The (010) surface plane of Nb₂Ni₅Cu (Pm, no. 6) (spin-paired calculation) was studied in r2SCAN meta-GGA, where its surface energy σ equals 2.31 J m-2.

The (010) surface of Ca2ZrO4 (Pbam) was studied in r2SCAN meta-GGA, where its surface energy σ equals 1.27 J m-2.

The (121) surface plane of Cu₄Ge (I4/m, no. 87) was studied in r2SCAN meta-GGA, where its surface energy σ equals 1.16 J m-2.

Within HSE06 hybrid DFT, the (001) surface plane of Ta₁₀Nb (C2/m, no. 12) (film thickness 7.1 Å) (remark: doubtful: it includes the strain energy of another functional's geometry) is found to have a surface energy σ of 2.86 J m-2.

The (111) surface plane of Tm₃Sc₂Ru₂ (C2/c, no. 15) was studied in r2SCAN meta-GGA, where its surface energy σ equals 1.15 J m-2.

Within r2SCAN meta-GGA, the (102) surface of Cu2BeSiS4 (I-42m) (ending in Cu2BeSiS4 over Cu2BeSiS4) is found to have a surface energy σ of 0.59 J m-2.

The (10-11) surface of Fe5Co2 (R-3m) (10.1 Å film) was studied in MACE-MPA-0 (machine-learned potential), where its surface energy σ equals 2.87 J m-2.

Within r2SCAN meta-GGA, the (10-10) surface of Ca5P3H (P63/mcm) (ending in P over Ca) is found to have a surface energy σ of 0.99 J m-2.

Within DFT (PBEsol), the (112̄1) surface plane of Nb₄V₃Mn₁₁ (P3̄m1, no. 164) is found to have a surface energy σ of 3.20 J m-2.

Within HSE06 hybrid DFT, the (101̄0) surface plane of SrLa₂ (P3̄m1, no. 164) (film thickness 16.4 Å) (remark: doubtful: it includes the strain energy of another functional's geometry) is found to have a surface energy σ of 0.61 J m-2.

The (001) surface plane of wolframite-type FeMoO₄ (P2/c, no. 13) (film thickness 7.3 Å) was studied in PET-OMat-S (machine-learned potential), where its surface energy σ equals 0.68 J m-2.

Within DFT (PBEsol), the (010) surface plane of Ba₃Ag₂Sn₂ (C2/m, no. 12) (film thickness 12.4 Å) is found to have a surface energy σ of 0.64 J m-2.

The (112̄0) surface plane of delafossite CuAlO₂ (R3̄m, no. 166) (film thickness 7.1 Å) was studied in HSE06 hybrid DFT, where its surface energy σ equals 1.36 J m-2.

Within r2SCAN meta-GGA, the (210) surface of NbRhP (Pnma) (ending in P over Nb) is found to have a surface energy σ of 1.70 J m-2.

The (170) surface plane of ScNiAl₂ (Cmcm, no. 63) (spin-paired calculation) was studied in r2SCAN meta-GGA, where its surface energy σ equals 1.75 J m-2.

The (112̄0) surface plane of UAuSn (P6₃/mmc, no. 194) (film thickness 10.0 Å) was studied in PET-OMat-S (machine-learned potential), where its surface energy σ equals 0.79 J m-2.

Within r2SCAN meta-GGA, the (101) surface of BaMgPF (P4/nmm) is found to have a surface energy σ of 0.74 J m-2.

The (202̄1) surface plane of NaSnN (P6₃mc, no. 186) was studied in r2SCAN+rVV10 (remark: may be polar), where its surface energy σ equals 1.01 J m-2.

The (111) surface plane of L12 Fe₃Ge (Fe₃Ge-terminated, with Fe₃Ge beneath) was studied in r2SCAN meta-GGA, where its surface energy σ equals 1.79 J m-2.

Within r2SCAN meta-GGA, the (0001) surface of AlNbO3 (P-62m) (remark: may be polar) is found to have a surface energy σ of 1.33 J m-2.

The (001) surface plane of Y₄CoAg (C2/c, no. 15) (film thickness 11.6 Å) was studied in HISS (remark: doubtful: it includes the strain energy of another functional's geometry), where its surface energy σ equals 1.21 J m-2.

Within DFT (PBEsol), the (113) surface plane of LaCoC (P4₂/mmc, no. 131) (spin-paired calculation) is found to have a surface energy σ of 1.37 J m-2.

The (001) surface plane of BiAsO₄ (I4₁/a, no. 88) (terminated by 2 O, with BiAs beneath) was studied in r2SCAN meta-GGA, where its surface energy σ equals 0.61 J m-2.

Within r2SCAN meta-GGA, the (102̄) surface plane of Pb₂NbO₂(SeO₃)₂Cl (P2₁, no. 4) (terminated by O (out of OSe), with Se (out of OSe) and O beneath) is found to have a surface energy σ of 0.30 J m-2.

Within r2SCAN meta-GGA, the (103) surface plane of Pt₇Al (P4/mbm, no. 127) is found to have a surface energy σ of 1.86 J m-2.

Within r2SCAN+rVV10, the (310) surface plane of NaSbI₄ (C2/m, no. 12) is found to have a surface energy σ of 0.20 J m-2.

The (001) surface plane of Hf₄VC₅ (I4/mmm, no. 139) (film thickness 11.2 Å) was studied in vdW-DF3-opt2 (remark: doubtful: it includes the strain energy of another functional's geometry), where its surface energy σ equals 2.04 J m-2.

The (213) surface of GaGeSe4 (I-42m) was studied in r2SCAN+rVV10, where its surface energy σ equals 0.30 J m-2.

The (10-1) surface of Sr2GdBiO6 (P21/c) was studied in r2SCAN meta-GGA, where its surface energy σ equals 1.14 J m-2.

The (001) surface plane of LuAlO₃ perovskite (terminated by 2 O, with O beneath) was studied in r2SCAN meta-GGA, where its surface energy σ equals 1.90 J m-2.

Within r2SCAN meta-GGA, the (211) surface plane of theta-AlF₃ is found to have a surface energy σ of 1.17 J m-2.

Within r2SCAN meta-GGA, the (001) surface plane of Sr₅Ti₅O₁₃ (P1̄, no. 2) is found to have a surface energy σ of 1.12 J m-2.